When YRh4Sn3 (space group R-3m) is calculated with r2SCAN meta-GGA, the ρ × λ (worst axis) is 27.5 ×10⁻¹⁶ Ω m². When MgP3Rh6Si (space group P-6m2, hexagonal) is calculated with r2SCAN meta-GGA, the ρ × λ (worst axis) is 23.0 ×10⁻¹⁶ Ω m². When Pd4PtTi2 (space group C2/m, monoclinic) is calculated with r2SCAN meta-GGA, the ρ × λ (worst axis) is 23.5 ×10⁻¹⁶ Ω m². We ran r2SCAN meta-GGA on Pt3Y4Zn (space group Imm2, orthorhombic) and found that its ρ × λ (worst axis) is 42.4 ×10⁻¹⁶ Ω m². We ran r2SCAN+rVV10 on Sr3Pt2Sb4 (space group C2/m) and found that its ρ × λ (worst axis) is 56.7 ×10⁻¹⁶ Ω m². We ran r2SCAN meta-GGA on Y4PdGe8 (space group Pmm2) and found that its ρ × λ (worst axis) is 78.5 ×10⁻¹⁶ Ω m². We ran r2SCAN meta-GGA on PaRhIn5 (space group P4/mmm) and found that its ρ × λ (worst axis) is 41.9 ×10⁻¹⁶ Ω m². We ran r2SCAN meta-GGA on CaCo2Ga (space group P63/mmc, hexagonal) and found that its ρ × λ (worst axis) is 200 ×10⁻¹⁶ Ω m². When ScZr3 (space group Imm2, orthorhombic) is calculated with r2SCAN meta-GGA, the ρ × λ (worst axis) is 35.6 ×10⁻¹⁶ Ω m². When HfSnZr2 (space group P4/mmm, tetragonal) is calculated with r2SCAN meta-GGA, the ρ × λ (worst axis) is 14.0 ×10⁻¹⁶ Ω m². When BaNi4Sb2 (space group R-3m, rhombohedral) is calculated with r2SCAN meta-GGA, the ρ × λ (worst axis) is 116 ×10⁻¹⁶ Ω m². We ran r2SCAN+U on Sr3Co2CmO8 (space group Cm, monoclinic) and found that its ρ × λ (worst axis) is 646 ×10⁻¹⁶ Ω m² and its degree of spin polarization of the current is 100 %. When Ag2Cl9K3Pd (space group P-3m1, trigonal) is calculated with r2SCAN+rVV10, the ρ × λ (worst axis) is 88.7 ×10⁻¹⁶ Ω m². We ran r2SCAN meta-GGA on Co3Pt2V3 (space group Pmmm, orthorhombic) and found that its ρ × λ (worst axis) is 12.6 ×10⁻¹⁶ Ω m² and its degree of spin polarization of the current is -12 %. When CeGeTi (space group P4/nmm, tetragonal) is calculated with r2SCAN meta-GGA, the ρ × λ (worst axis) is 21.2 ×10⁻¹⁶ Ω m² and the degree of spin polarization of the current is -13 %. When Al4FeNi3 (space group P4/mmm, tetragonal) is calculated with r2SCAN meta-GGA, the ρ × λ (worst axis) is 13.1 ×10⁻¹⁶ Ω m². When CrGeV6 (space group Amm2, orthorhombic) is calculated with r2SCAN meta-GGA, the ρ × λ (worst axis) is 16.2 ×10⁻¹⁶ Ω m². When Mg5Pt3 (space group C2/m, monoclinic) is calculated with r2SCAN meta-GGA, the ρ × λ (worst axis) is 18.5 ×10⁻¹⁶ Ω m². We ran r2SCAN meta-GGA on Ag3Al5La2 (space group P-4m2, tetragonal) and found that its ρ × λ (worst axis) is 26.1 ×10⁻¹⁶ Ω m². We ran r2SCAN meta-GGA on Fe4Ir3Rh2 (space group C2/m, monoclinic) and found that its ρ × λ (worst axis) is 24.8 ×10⁻¹⁶ Ω m². We ran r2SCAN meta-GGA on IrPd3Pt4 (space group I4/mmm, tetragonal) and found that its ρ × λ (worst axis) is 7.18 ×10⁻¹⁶ Ω m². When Co2Ni3Pt3 (space group Immm, orthorhombic) is calculated with r2SCAN meta-GGA, the ρ × λ (worst axis) is 10.4 ×10⁻¹⁶ Ω m² and the degree of spin polarization of the current is 11 %. When Ca4Zn (space group P-421c, tetragonal) is calculated with r2SCAN meta-GGA, the ρ × λ (worst axis) is 24.3 ×10⁻¹⁶ Ω m². We ran r2SCAN meta-GGA on Eu3NpO7 (space group P-1) and found that its ρ × λ (worst axis) is 243 ×10⁻¹⁶ Ω m² and its degree of spin polarization of the current is 100 %. We ran r2SCAN meta-GGA on In5Mg (space group P4/mmm, tetragonal) and found that its ρ × λ (worst axis) is 11.0 ×10⁻¹⁶ Ω m². We ran r2SCAN meta-GGA on Ca3InNi3 (space group Cmcm, orthorhombic) and found that its ρ × λ (worst axis) is 29.1 ×10⁻¹⁶ Ω m². When Ga2Rh4YZn (space group P4/mmm, tetragonal) is calculated with r2SCAN meta-GGA, the ρ × λ (worst axis) is 27.3 ×10⁻¹⁶ Ω m². We ran r2SCAN meta-GGA on CaY2Cu9 (space group R-3m) and found that its ρ × λ (worst axis) is 14.4 ×10⁻¹⁶ Ω m². We ran r2SCAN meta-GGA on MoTa7 (space group R-3m, rhombohedral) and found that its ρ × λ (worst axis) is 7.49 ×10⁻¹⁶ Ω m². We ran r2SCAN+rVV10 on Ba2GeNSn (space group P21/m, monoclinic) and found that its ρ × λ (worst axis) is 232 ×10⁻¹⁶ Ω m². When La6RhRu (space group R-3, rhombohedral) is calculated with r2SCAN meta-GGA, the ρ × λ (worst axis) is 29.3 ×10⁻¹⁶ Ω m². When Nd2Zn6Ge3 (space group P-62m) is calculated with r2SCAN meta-GGA, the ρ × λ (worst axis) is 80.8 ×10⁻¹⁶ Ω m².